Formula & Symmetry & Theory & Unit cell volume (Z = 1) [Å³] \\
\hline
SrPbTeO₆ & No. 149 & HSE06 & 136.9 \\